Calculated properties

r²SCAN+rVV10 predicts that tetragonal Ga₂Te₃ (I4₁md) has a first-neighbor distance r(Ga–Te) of 2.58 Å.
r2SCAN predicts that monoclinic Ca₂Pd₂Ga (C2/c) has a first-neighbor distance r(Pd–Ga) of 2.53 Å and a first-neighbor distance r(Ca–Pd) of 3.03 Å.
r²SCAN+U predicts that monoclinic Cs₂Rb₃PuO₆ (C2/m) has a first-neighbor distance r(Pu–O) of 2.02 Å, a first-neighbor distance r(Rb–O) of 2.77 Å and a first-neighbor distance r(Cs–O) of 3.00 Å.
r2SCAN predicts that tetragonal NiPd₄AlAs (P4/mmm) has a first-neighbor distance r(Pd–As) of 2.53 Å, a first-neighbor distance r(Ni–Pd) of 2.63 Å and a first-neighbor distance r(Pd–Al) of 2.63 Å.
r2SCAN predicts that monoclinic Sr₃Y₂PuN₆ (C2/m) has a first-neighbor distance r(Pu–N) of 2.22 Å, a first-neighbor distance r(Y–N) of 2.42 Å and a first-neighbor distance r(Sr–N) of 2.63 Å.
r²SCAN+U+rVV10 gives monoclinic RbCuMnBr₆ (C2) a first-neighbor distance r(Cu–Br) of 2.39 Å, a first-neighbor distance r(Mn–Br) of 2.46 Å and a first-neighbor distance r(Rb–Br) of 3.33 Å.
r²SCAN+rVV10 predicts that monoclinic K₂SrThSe₄ (P2/m) has a first-neighbor distance r(Th–Se) of 2.89 Å, a first-neighbor distance r(Sr–Se) of 3.09 Å and a first-neighbor distance r(K–Se) of 3.24 Å.
r²SCAN+rVV10 gives monoclinic Li₂Pb₃Cl₈ (C2/m) a first-neighbor distance r(Li–Cl) of 2.37 Å and a first-neighbor distance r(Pb–Cl) of 2.84 Å.
r2SCAN gives orthorhombic BaAu₅In₂ (Immm) a first-neighbor distance r(Au–In) of 2.71 Å and a first-neighbor distance r(Ba–Au) of 3.46 Å.
r2SCAN predicts that La2YRu (Cmcm) has a first-neighbor distance r(Y–Ru) of 2.81 Å and a first-neighbor distance r(La–Ru) of 3.00 Å.
r2SCAN gives cubic HfNb₁₅ (Pm3̄m) a NN Nb–Nb separation of 2.83 Å and a first-neighbor distance r(Hf–Nb) of 2.91 Å.
r²SCAN+rVV10 predicts that monoclinic Y₃GeTe₂ (C2/m) has a first-neighbor distance r(Y–Ge) of 2.88 Å and a first-neighbor distance r(Y–Te) of 3.03 Å.
r²SCAN+rVV10 predicts that trigonal BiScS₂ (P3m1) has a first-neighbor distance r(Sc–S) of 2.52 Å and a first-neighbor distance r(Bi–S) of 2.60 Å.
r2SCAN predicts that monoclinic TlNb(PO₄)₂ (C2/m) has a first-neighbor distance r(P–O) of 1.48 Å, a first-neighbor distance r(Nb–O) of 1.94 Å and a first-neighbor distance r(Tl–O) of 2.97 Å.
r2SCAN predicts that NbRhCuGa (F-43m) has a first-neighbor distance r(Nb–Cu) of 2.66 Å, a first-neighbor distance r(Nb–Rh) of 2.66 Å and a first-neighbor distance r(Rh–Ga) of 2.66 Å.
r2SCAN gives trigonal Cr₆CN₂ (P3̄1m) a first-neighbor distance r(Cr–N) of 1.98 Å and a first-neighbor distance r(Cr–C) of 1.99 Å.
r2SCAN predicts that trigonal Ba₃YRh₂O₉ (P3̄m1) has a first-neighbor distance r(Rh–O) of 1.94 Å, a first-neighbor distance r(Y–O) of 2.20 Å and a first-neighbor distance r(Ba–O) of 2.86 Å.
r2SCAN gives monoclinic Co₂Pd₅Pt₅ (C2/m) a first-neighbor distance r(Co–Pt) of 2.69 Å, a first-neighbor distance r(Pd–Pt) of 2.70 Å, a NN Pt–Pt separation of 2.70 Å and a first-neighbor distance r(Co–Pd) of 2.71 Å.
r²SCAN+rVV10 gives rhombohedral SrMgIn₂I₆ (R3) a first-neighbor distance r(Mg–I) of 2.90 Å, a first-neighbor distance r(Sr–I) of 3.22 Å and a first-neighbor distance r(In–I) of 3.45 Å.
r2SCAN gives tetragonal MnSn₂ (I4/mcm) a NN Mn–Mn separation of 2.79 Å and a first-neighbor distance r(Mn–Sn) of 2.87 Å.
r²SCAN+rVV10 gives monoclinic Sn₂GeS₄ (P2₁/c) a first-neighbor distance r(Ge–S) of 2.19 Å and a first-neighbor distance r(Sn–S) of 2.65 Å.
r2SCAN predicts that YAg3F6 (R-3c) has a first-neighbor distance r(Y–F) of 2.17 Å and a first-neighbor distance r(Ag–F) of 2.25 Å.
r2SCAN predicts that La4As3O4 (Amm2) has a first-neighbor distance r(La–O) of 2.36 Å and a NN As–As separation of 2.39 Å.
r2SCAN predicts that rhombohedral Na₃MnIn₃S₈ (R3̄m) has a first-neighbor distance r(Mn–S) of 2.42 Å, a first-neighbor distance r(In–S) of 2.61 Å and a first-neighbor distance r(Na–S) of 2.87 Å.
r²SCAN+rVV10 gives monoclinic CsSnSbS₃ (P2₁/m) a first-neighbor distance r(Sb–S) of 2.40 Å, a first-neighbor distance r(Sn–S) of 2.57 Å and a first-neighbor distance r(Cs–S) of 3.45 Å.
r²SCAN+rVV10 predicts that monoclinic Cs₂Se₂O₅ (Cm) has a first-neighbor distance r(Se–O) of 1.66 Å and a first-neighbor distance r(Cs–O) of 3.00 Å.
r2SCAN gives Ca3In4Al2 (C2/m) a first-neighbor distance r(In–Al) of 2.77 Å and a first-neighbor distance r(Ca–In) of 3.17 Å.
r2SCAN gives rhombohedral NaSr₃NbO₆ (R3̄c) a first-neighbor distance r(Nb–O) of 2.01 Å, a first-neighbor distance r(Na–O) of 2.39 Å and a first-neighbor distance r(Sr–O) of 2.53 Å.
r2SCAN predicts that orthorhombic Y₃RhPt₂Zn₂Sn (Amm2) has a first-neighbor distance r(Rh–Zn) of 2.65 Å, a first-neighbor distance r(Rh–Sn) of 2.67 Å, a first-neighbor distance r(Pt–Zn) of 2.79 Å, a first-neighbor distance r(Y–Rh) of 2.82 Å and a first-neighbor distance r(Y–Pt) of 2.92 Å.
r²SCAN+rVV10 predicts that monoclinic Na₂AgGdBr₆ (C2) has a first-neighbor distance r(Gd–Br) of 2.83 Å, a first-neighbor distance r(Ag–Br) of 2.87 Å and a first-neighbor distance r(Na–Br) of 2.92 Å.
r2SCAN gives FeRuP2 (P21/m) a first-neighbor distance r(Fe–P) of 2.23 Å and a first-neighbor distance r(Ru–P) of 2.34 Å.
r2SCAN predicts that monoclinic LaMg₁₁Al (C2/m) has a first-neighbor distance r(Mg–Al) of 2.92 Å, a NN Mg–Mg separation of 2.92 Å and a first-neighbor distance r(La–Mg) of 3.60 Å.